Calculated properties

compound & symmetry & functional & colour CIELAB (L*) & colour CIELAB (a*) & colour CIELAB (b*) & colour CIELAB (C*) \\
\hline
CaCu2Si & R3m & DFT-r2SCAN & 77 & 1 & 16 & 16 \\
cerium yttrium phosphide CeYP₂ & No. 166 & DFT-r2SCAN & 67 & 3 & 2 & 3 \\
La-Au-In compound La₄AuIn₃ & No. 123 & DFT-r2SCAN & 83 & -1 & 4 & 4 \\
Sr2NiPtIn4 & Amm2 & DFT-r2SCAN & 77 & 0.00 & -2 & 2 \\
Mo-Rh-Pt compound Mo₂Rh₃Pt₃ & No. 187 & DFT-r2SCAN & 84 & 1 & -5 & 5 \\
CuSBr & P-3m1 & r2SCAN+rVV10 & 48 & 54 & 16 & 57 \\
Hf-Rh-Al compound Hf₂RhAl₃ & No. 194 & DFT-r2SCAN & 77 & 0.00 & 6 & 6 \\
V2FeGa & F-43m & DFT-r2SCAN & 78 & 1 & 2 & 2 \\
palladium silver germanide Pd₈AgGe₂ & No. 71 & DFT-r2SCAN & 83 & 2 & 5 & 5 \\
La3RuC3 & Cmcm & DFT-r2SCAN & 71 & -3 & -5 & 6 \\
La-Y-Au-Bi compound LaYAu₂Bi₄ & No. 99 & r2SCAN+rVV10 & 83 & -1 & 2 & 2 \\
Ba2Sb2Te & I4/mmm & r2SCAN+rVV10 & 63 & 19 & 12 & 23 \\
Ir-Cu-Ga compound Ir₅CuGa₆ & No. 10 & DFT-r2SCAN & 77 & 1 & 5 & 5 \\
Zr-Nb-Ga compound ZrNb₂Ga₂ & No. 127 & DFT-r2SCAN & 74 & 0.00 & 1 & 1 \\
Ba6AsSe2Cl3 & C2/m & r2SCAN+rVV10 & 39 & -11 & -7 & 13 \\
iron gallium silicide Fe₆GaSi & No. 123 & DFT-r2SCAN & 77 & 1 & 0.00 & 1 \\
Fe-Ni-Cu compound Fe₂Ni₂Cu & No. 12 & DFT-r2SCAN & 82 & -1 & 1 & 1 \\
Ni₆Si₂B & No. 189 & DFT-r2SCAN & 77 & -1 & 4 & 4 \\
yttrium nickel phosphide YNi₂P₂ & No. 129 & DFT-r2SCAN & 75 & -1 & 0.00 & 1 \\
Sr-Pd-Bi compound SrPdBi & No. 187 & r2SCAN+rVV10 & 69 & -8 & -15 & 18 \\
Zr₆CON₂ & No. 146 & DFT-r2SCAN & 70 & 4 & 2 & 5 \\
WMo2Ga8 & C2/m & DFT-r2SCAN & 77 & -1 & 0.00 & 1 \\
lanthanum copper indium germanide La₃CuIn₃Ge₂ & No. 189 & DFT-r2SCAN & 80 & 1 & 2 & 2 \\
BaNbS3 & Pm-3m & DFT-r2SCAN & 64 & -6 & -15 & 16 \\